First-principles data

1. PtSe2 (platinum diselenide) in P-3m1: r2SCAN-L formation energy from the elements -0.42 eV per atom
2. CdP2O6 in C2/c: r²SCAN mean Bader basin volume V_Bader of Cd 14.1 Å³, mean Bader basin volume V_Bader of P 2.9 Å³, mean Bader basin volume V_Bader of O 16.6 Å³
3. La3BiCu2O8 in P4mm: HSE06 maximum absolute local magnetic moment on Cu (atomic-sphere integration) 0.66 μB
4. NbRu2Ge in Fm-3m, in the unit cell of HfRu2Ge: optB88-vdW density of states within about 0.2 eV of the Fermi energy 1.567 states/eV per atom, average Fermi velocity 1.733 10⁵ m/s